DFT results

[DFT (PBEsol)] tetragonal TaZrC2 (tantalum zirconium carbide) [P4/mmm]: unit-cell volume (4 atoms) = 46.87 Å³
[DFT (r2SCAN)] monoclinic Zr-Ru compound Zr5Ru [C2/m]: cell volume V (Z = 2) = 254.6 Å³
[r2SCAN+D4] rock-salt HfN [Fm-3m]: unit-cell volume (8 atoms) = 92.16 Å³
[DFT (PBEsol)] triclinic Cu2ScInS3Te [P1]: unit cell volume (8 atoms) = 172.8 Å³
[rVV10] trigonal Sc2O2Se [P-3m1]: conventional cell volume = 73.89 Å³, number of atoms in the cell = 5
[AM05] trigonal MnNbP2 (manganese niobium phosphide) [P-3m1]: unit cell volume = 54.93 Å³, number of atoms in the cell = 4, volume per atom = 13.73 Å³
[PET-OMAD-S (machine-learned potential)] rhombohedral MgScS2 (magnesium scandium sulfide) [R-3m]: volume of the conventional unit cell (hexagonal axes) = 207.1 Å³, number of formula units Z = 3
[DFT (r2SCAN)] orthorhombic SrAg3GaSe4 (strontium silver gallium selenide) [Pnma]: unit cell volume = 953.3 Å³, number of atoms in the cell = 36, volume per atom = 26.48 Å³
[optB88-vdW] NiAs-type MoN [P63/mmc]: unit cell volume = 40.52 Å³, number of formula units Z = 2, volume per atom = 10.13 Å³
[DFT (r2SCAN)] hexagonal Sc-Ga compound ScGa2 [P6/mmm]: volume of the unit cell (3 atoms) = 52.60 Å³
[WC] cubic Hf3NbN (hafnium niobium nitride) [Pm-3m]: cell volume (5 atoms) = 86.33 Å³
[AM05] L12 ThRh3: unit cell volume (4 atoms) = 67.04 Å³, volume per atom = 16.76 Å³
[PBE+D3(BJ)] monoclinic TaSe2 (tantalum selenide) [C2/m]: volume of the conventional unit cell (Z = 6) = 377.7 Å³
[PET-OMat-S (machine-learned potential)] tetragonal Zn3SnSe4 (zinc tin selenide) [I-42m]: unit cell volume = 431.8 Å³, number of atoms in the cell = 16, volume per atom = 26.99 Å³
[MACE-MPA-0 (machine-learned potential)] Ba2TiNbO6 [P4/mmm]: conventional cell volume (Z = 1) = 137.7 Å³, volume per atom = 13.77 Å³
[SevenNet-0+D3(BJ) (machine-learned potential)] rhombohedral CdCSe3 [R-3c]: volume of the conventional unit cell (hexagonal axes, 30 atoms) = 691.9 Å³